AM05 gives tetragonal Sr2KSbO in No. 123 a unit cell volume of 132.4 Å³ and a number of atoms in the cell of 5.

PET-OMat-S (machine-learned potential) gives tetragonal Ir5ZrHf4 in No. 123 a unit cell volume of 175.8 Å³ and a number of formula units Z of 1.

DFT (r2SCAN) gives monoclinic CoP (cobalt monophosphide) in No. 14 a unit cell volume (16 atoms) of 188.0 Å³ and a volume per atom of 11.75 Å³.

DFT (r2SCAN) predicts that orthorhombic CoScC2 in No. 38 has a unit cell volume of 83.36 Å³, a number of atoms in the cell of 8 and a volume per atom of 10.42 Å³.

PBE+D3(BJ) gives monoclinic As2P5Cl3 in No. 8 a volume of the conventional unit cell of 441.3 Å³ and a number of formula units Z of 2.

MACE-MPA-0 (machine-learned potential) gives MnZn3 in Pm-3m a unit cell volume of 56.51 Å³, a number of atoms in the cell of 4 and a volume per atom of 14.13 Å³.

OFR2 gives tetragonal Zn4MoTi in No. 123 a volume of the conventional unit cell (6 atoms) of 85.39 Å³.

MACE-MPA-0+D3(BJ) (machine-learned potential) predicts that orthorhombic NaTaO3 (sodium metatantalate) in No. 63 has a cell volume V (40 atoms) of 477.2 Å³.

DFT (PBE) gives tetragonal NbTiC2 in No. 123 a volume of the conventional unit cell of 42.96 Å³ and a number of formula units Z of 1.

DFT (PBEsol) gives tetragonal SnTi2Mg in No. 123 a volume of the conventional unit cell (4 atoms) of 72.63 Å³.

r2SCAN+rVV10 gives orthorhombic Rb2GeI2Br2 in No. 42 a conventional cell volume (Z = 4) of 1079 Å³.

DFT (PBEsol) gives orthorhombic Ba2In2O5 (barium indium oxide) in No. 46 a volume of the unit cell (36 atoms) of 607.0 Å³.

DFT (LDA) gives In5P3As2 in R3m a unit cell volume (hexagonal axes) of 779.0 Å³, a number of formula units Z of 3 and a volume per atom of 25.97 Å³.

r2SCAN+D3(BJ)-ATM predicts that hexagonal BaZnOS (barium zinc oxysulfide) in No. 186 has a cell volume (8 atoms) of 169.8 Å³.

MEAM (force field) gives tetragonal NiPt3 in No. 139 a unit cell volume (8 atoms) of 112.9 Å³.

DFT (PBEsol) predicts that AlB3As4 in P-43m has a volume of the conventional unit cell of 126.5 Å³ and a number of formula units Z of 1.

DFT (PBE) predicts that tetragonal Sr2H2BrCl in No. 99 has a unit cell volume of 127.6 Å³ and a number of formula units Z of 1.

r2SCAN+D3(BJ) gives monoclinic RuO4 (ruthenium tetraoxide) in No. 15 a volume of the unit cell of 291.0 Å³ and a number of atoms in the cell of 20.

DFT (PBEsol) predicts that monoclinic Bi2GaScS6 in No. 6 has a volume of the conventional unit cell of 240.1 Å³ and a number of formula units Z of 1.

r2SCAN+rVV10 predicts that rhombohedral ZrY3O6 in No. 148 has a volume of the unit cell (hexagonal axes) of 863.4 Å³ and a number of formula units Z of 6.

DFT (r2SCAN) gives orthorhombic SnHf3O8 in No. 65 a volume of the conventional unit cell of 257.0 Å³, a number of formula units Z of 2 and a volume per atom of 10.71 Å³.

rSCAN gives cubic Co3VTe4 in No. 215 a volume of the unit cell (8 atoms) of 177.4 Å³ and a volume per atom of 22.17 Å³.

DFT (PBE) gives hcp Re in P63/mmc a unit-cell volume (2 atoms) of 29.98 Å³ and a volume per atom of 14.99 Å³.

rVV10 gives trigonal WTaSe2Te2 in No. 156 a cell volume V (6 atoms) of 148.7 Å³.

hybrid DFT (HSE06) predicts that orthorhombic Sc2Ba2O5 in No. 46 has a unit cell volume of 584.3 Å³, a number of atoms in the cell of 36 and a volume per atom of 16.23 Å³.

DFT (PBE) predicts that cubic ZnTlY3P4 in No. 215 has a cell volume of 273.1 Å³ and a number of formula units Z of 1.

DFT (r2SCAN) predicts that cubic NbAs (niobium monoarsenide) in No. 225 has a conventional cell volume (Z = 4) of 145.2 Å³.

DFT (r2SCAN) predicts that Cr3Si-type SnMo3 has a unit-cell volume (Z = 2) of 132.1 Å³.

r2SCAN+rVV10 predicts that CoTaTe4 in Pmn21 has a conventional cell volume of 612.5 Å³ and a number of atoms in the cell of 24.

DFT (r2SCAN) gives tetragonal Ni2CaSi2 in No. 129 a volume of the conventional unit cell of 149.3 Å³ and a number of formula units Z of 2.

hybrid DFT (HSE06) predicts that SnWO4 in P21/c has a cell volume (24 atoms) of 372.7 Å³ and a volume per atom of 15.53 Å³.

PET-OMat-S (machine-learned potential) gives tetragonal AuIrSr4 in No. 123 a cell volume V (Z = 1) of 208.2 Å³.